Simulation summary

Compound, Space group, Functional, Result
Ca3Cd2, P4/mbm, r2SCAN meta-GGA, density ρ 3.60 g/cc; formation energy ΔEcp relative to the most competing phases 13 meV per atom; cohesive energy 1.98 eV per atom; Fermi-level density of states 0.76 per eV per atom
YZrRe4, P-3m1, DFT (PBE), density ρ 14.10 g/cc; formation energy ΔEcp relative to the most competing phases 8 meV per atom; cohesive energy 7.24 eV per atom; Fermi-level density of states 1.01 per eV per atom
CsRbF2, R-3m, r²SCAN+rVV10, density ρ 4.44 g/cc; formation energy ΔEcp relative to the most competing phases 5 meV per atom; cohesive energy 3.76 eV per atom
cesium tetrachlorogallate, P4/nbm, DFT (PBE), density ρ 1.89 g/cc; formation energy ΔEcp relative to the most competing phases 21 meV per atom; cohesive energy 3.07 eV per atom
CuCr2Se3Cl, P41, r²SCANh, density ρ 5.15 g/cc
ScCo2Al, Fm-3m, r2SCAN meta-GGA, density ρ 6.08 g/cc; formation energy ΔEcp relative to the most competing phases -1 meV per atom; cohesive energy 4.68 eV per atom; Fermi-level density of states 0.09 per eV per atom
CeAsN, P4/nmm, r2SCAN meta-GGA, density ρ 6.46 g/cc; cohesive energy 5.19 eV per atom; Fermi-level density of states 0.246 per eV per atom
YMo2Si2C, P4/mmm, r2SCAN meta-GGA, density ρ 6.21 g/cc; formation energy ΔEcp relative to the most competing phases 72 meV per atom; cohesive energy 5.86 eV per atom; Fermi-level density of states 0.46 per eV per atom
Li2MgRuSi, R3m, r²SCAN+rVV10, density ρ 3.94 g/cc; formation energy ΔEcp relative to the most competing phases 59 meV per atom; cohesive energy 3.57 eV per atom; Fermi-level density of states 0.32 per eV per atom
KTlCl4, P21/c, r2SCAN meta-GGA, density ρ 3.47 g/cc; formation energy ΔEcp relative to the most competing phases 33 meV per atom; cohesive energy 2.69 eV per atom
Li2ZnO2, P222, r2SCAN meta-GGA, density ρ 3.72 g/cc; formation energy ΔEcp relative to the most competing phases 121 meV per atom; cohesive energy 3.80 eV per atom
LiSc2TcAg2, P4/mmm, DFT (PBEsol), density ρ 6.71 g/cc; Fermi-level density of states 0.55 per eV per atom